Within r2SCAN + SOC, hole-type charge carriers in Ag2Te (P2_12_12_1, orthorhombic) (remark: The undoped crystal's own electrons and holes change the coefficient by 10 μV/K or more up to 10²⁰ per cm³ at 300 K, up to 10²⁰ at 600 K and up to 10²⁰ at 900 K, and the second set's often at heavier doping and lower temperature too. Those values, of which some even have their sign reversed, hang on the overlap, and on giving electrons and holes the same relaxation time. r2SCAN can close a real gap. HSE06 gives these bands no gap) is found to have a peak relaxation-time-normalized power factor at 900 K with S at least 100 μV K⁻¹ in absolute value of 26 ×10¹⁰ W/(m K² s). Holes in RbTmS2 (R-3m) was studied in r2SCAN + SOC, where its (S²σ/τ)_max at T = 300 K equals 7.9 ×10¹⁰ W/(m K² s), its (S²σ/τ)_max at T = 600 K equals 20 ×10¹⁰ W/(m K² s) and its (S²σ/τ)_max at T = 900 K equals 38 ×10¹⁰ W/(m K² s). Within HSE06 + SOC, holes in HP-KB3O5 (C2/c) (remark: The holes are so heavy that they may hop rather than move in bands, which the calculation assumes) is found to have a (S²σ/τ)_max at T = 300 K of 7.6 ×10¹⁰ W/(m K² s), a (S²σ/τ)_max at T = 600 K of 8.8 ×10¹⁰ W/(m K² s) and a (S²σ/τ)_max at T = 900 K of 8.5 ×10¹⁰ W/(m K² s). Within r2SCAN + SOC, hole-type charge carriers in M'-TbTaO4 is found to have a (S²σ/τ)_max at T = 300 K of 6.9 ×10¹⁰ W/(m K² s), a (S²σ/τ)_max at T = 600 K of 22 ×10¹⁰ W/(m K² s) and a (S²σ/τ)_max at T = 900 K of 33 ×10¹⁰ W/(m K² s). Electrons in pyrite-type PtP2 (Pa-3) was studied in HSE06 + SOC, where its (S²σ/τ)_max at T = 300 K equals 23 ×10¹⁰ W/(m K² s), its (S²σ/τ)_max at T = 600 K equals 61 ×10¹⁰ W/(m K² s) and its (S²σ/τ)_max at T = 900 K equals 98 ×10¹⁰ W/(m K² s). Within r2SCAN + SOC, hole-type charge carriers in La3CuSnSe7 (P6_3, hexagonal) is found to have a (S²σ/τ)_max at T = 300 K of 6.4 ×10¹⁰ W/(m K² s), a (S²σ/τ)_max at T = 600 K of 12 ×10¹⁰ W/(m K² s) and a (S²σ/τ)_max at T = 900 K of 13 ×10¹⁰ W/(m K² s). Hole-type charge carriers in Ba2SiSe3S (P2_1/m, monoclinic) was studied in r2SCAN + SOC, where its (S²σ/τ)_max at T = 300 K equals 16 ×10¹⁰ W/(m K² s), its (S²σ/τ)_max at T = 600 K equals 30 ×10¹⁰ W/(m K² s) and its (S²σ/τ)_max at T = 900 K equals 38 ×10¹⁰ W/(m K² s). Within HSE06 + SOC, hole-type charge carriers in YInWO6 (P4_2nm, tetragonal) is found to have a (S²σ/τ)_max at T = 300 K of 6.0 ×10¹⁰ W/(m K² s), a (S²σ/τ)_max at T = 600 K of 14 ×10¹⁰ W/(m K² s) and a (S²σ/τ)_max at T = 900 K of 22 ×10¹⁰ W/(m K² s). Electrons in the conduction band of LiHF2 (R-3m, rhombohedral) was studied in HSE06 + SOC, where its (S²σ/τ)_max at T = 300 K equals 3.6 ×10¹⁰ W/(m K² s), its (S²σ/τ)_max at T = 600 K equals 10 ×10¹⁰ W/(m K² s) and its (S²σ/τ)_max at T = 900 K equals 18 ×10¹⁰ W/(m K² s). Holes in half-Heusler TiIrSb (F-43m) was studied in r2SCAN + SOC (remark: The undoped crystal's own electrons and holes change the coefficient by 10 μV/K or more up to 10¹⁹ per cm³ at 900 K, and the second set's often at heavier doping and lower temperature too. Those values hang on the gap, and on giving electrons and holes the same relaxation time. HSE06 gives these bands a gap of 1.59 eV), where its peak relaxation-time-normalized power factor at 300 K with S at least 100 μV K⁻¹ in absolute value equals 9.8 ×10¹⁰ W/(m K² s). Within HSE06 + SOC, hole-type charge carriers in ordered W0.5Mo0.5Se2 (Cmm2, orthorhombic) is found to have a peak relaxation-time-normalized power factor at 300 K with S at least 100 μV K⁻¹ in absolute value of 9.6 ×10¹⁰ W/(m K² s). Within HSE06 + SOC, electrons in the conduction band of Ag2MgSnSe4 (I-42m, tetragonal) is found to have a peak relaxation-time-normalized power factor at 900 K with S at least 100 μV K⁻¹ in absolute value of 7.2 ×10¹⁰ W/(m K² s). Within HSE06 + SOC, electrons in KNaMoO2F4 (P4/nmm) (remark: The electrons are so heavy that they may hop rather than move in bands, which the calculation assumes) is found to have a (S²σ/τ)_max at T = 300 K of 7.4 ×10¹⁰ W/(m K² s), a (S²σ/τ)_max at T = 600 K of 5.9 ×10¹⁰ W/(m K² s) and a (S²σ/τ)_max at T = 900 K of 4.4 ×10¹⁰ W/(m K² s). Within HSE06 + SOC, holes in Ta2Rh2GaSb (I-42d) is found to have a (S²σ/τ)_max at T = 300 K of 12 ×10¹⁰ W/(m K² s), a (S²σ/τ)_max at T = 600 K of 32 ×10¹⁰ W/(m K² s) and a (S²σ/τ)_max at T = 900 K of 45 ×10¹⁰ W/(m K² s). Holes in CuGaTe2 (P3m1) was studied in r2SCAN + SOC (remark: The undoped crystal's own electrons and holes change the coefficient by 10 μV/K or more up to 10²⁰ per cm³ at 300 K, up to 10²¹ at 600 K and up to 10²¹ at 900 K, and the second set's often at heavier doping and lower temperature too. Those values, of which some even have their sign reversed, hang on the overlap, and on giving electrons and holes the same relaxation time. r2SCAN can close a real gap), where its (S²σ/τ)_max at T = 300 K equals 2.7 ×10¹⁰ W/(m K² s), its (S²σ/τ)_max at T = 600 K equals 8.5 ×10¹⁰ W/(m K² s) and its (S²σ/τ)_max at T = 900 K equals 8.9 ×10¹⁰ W/(m K² s). Within HSE06 + SOC, holes in BiInTe3 (P21/m) is found to have a (S²σ/τ)_max at T = 300 K of 10 ×10¹⁰ W/(m K² s), a (S²σ/τ)_max at T = 600 K of 15 ×10¹⁰ W/(m K² s) and a (S²σ/τ)_max at T = 900 K of 26 ×10¹⁰ W/(m K² s). Hole-type charge carriers in hexagonal ZnTe (P6_3mc, hexagonal) was studied in r2SCAN + SOC, where its (S²σ/τ)_max at T = 300 K equals 4.7 ×10¹⁰ W/(m K² s), its (S²σ/τ)_max at T = 600 K equals 14 ×10¹⁰ W/(m K² s) and its (S²σ/τ)_max at T = 900 K equals 25 ×10¹⁰ W/(m K² s). Within r2SCAN + SOC, electrons in the conduction band of Cu2CdSnSe2S2 (Fmm2, orthorhombic) (remark: The undoped crystal's own electrons and holes change the coefficient by 10 μV/K or more up to 10¹⁸ per cm³ at 600 K and up to 10¹⁹ at 900 K, and the second set's often at heavier doping and lower temperature too. Those values hang on the gap, and on giving electrons and holes the same relaxation time. r2SCAN usually makes a gap too narrow. HSE06 gives these bands a gap of 0.82 eV) is found to have a peak relaxation-time-normalized power factor at 600 K with S at least 100 μV K⁻¹ in absolute value of 2.9 ×10¹⁰ W/(m K² s) and a peak relaxation-time-normalized power factor at 900 K with S at least 100 μV K⁻¹ in absolute value of 8.2 ×10¹⁰ W/(m K² s). Hole-type charge carriers in wurtzite-derived Zn3MoN4 was studied in r2SCAN + SOC, where its (S²σ/τ)_max at T = 300 K equals 8.0 ×10¹⁰ W/(m K² s), its (S²σ/τ)_max at T = 600 K equals 20 ×10¹⁰ W/(m K² s) and its (S²σ/τ)_max at T = 900 K equals 28 ×10¹⁰ W/(m K² s). Within r2SCAN + SOC, hole-type charge carriers in CsCu2Sc3Te6 (C2/m, monoclinic) (remark: The undoped crystal's own electrons and holes change the coefficient by 10 μV/K or more up to 10¹⁹ per cm³ at 300 K, up to 10¹⁹ at 600 K and up to 10²⁰ at 900 K, and the second set's often at heavier doping and lower temperature too. Those values hang on the gap, and on giving electrons and holes the same relaxation time. r2SCAN usually makes a gap too narrow. HSE06 gives these bands a gap of 0.47 eV) is found to have a peak relaxation-time-normalized power factor at 600 K with S at least 100 μV K⁻¹ in absolute value of 6.3 ×10¹⁰ W/(m K² s) and a peak relaxation-time-normalized power factor at 900 K with S at least 100 μV K⁻¹ in absolute value of 9.9 ×10¹⁰ W/(m K² s). Within r2SCAN + SOC, electrons in the conduction band of Sr2Ti7O16 (R-3, rhombohedral) (remark: The electrons are so heavy that they may hop rather than move in bands, which the calculation assumes) is found to have a (S²σ/τ)_max at T = 300 K of 19 ×10¹⁰ W/(m K² s). Hole-type charge carriers in HfBe5 (P6/mmm, hexagonal) was studied in HSE06 + SOC, where its (S²σ/τ)_max at T = 300 K equals 3.0 ×10¹⁰ W/(m K² s), its (S²σ/τ)_max at T = 600 K equals 9.1 ×10¹⁰ W/(m K² s) and its (S²σ/τ)_max at T = 900 K equals 15 ×10¹⁰ W/(m K² s). Electrons in CaF2 (Fm-3m) was studied in HSE06 + SOC, where its (S²σ/τ)_max at T = 300 K equals 3.1 ×10¹⁰ W/(m K² s), its (S²σ/τ)_max at T = 600 K equals 8.7 ×10¹⁰ W/(m K² s) and its (S²σ/τ)_max at T = 900 K equals 16 ×10¹⁰ W/(m K² s). Electrons in the conduction band of Cs2Pb(NO3)2Cl2 (I4_1/amd, tetragonal) was studied in r2SCAN + SOC, where its (S²σ/τ)_max at T = 300 K equals 6.4 ×10¹⁰ W/(m K² s), its (S²σ/τ)_max at T = 600 K equals 12 ×10¹⁰ W/(m K² s) and its (S²σ/τ)_max at T = 900 K equals 15 ×10¹⁰ W/(m K² s).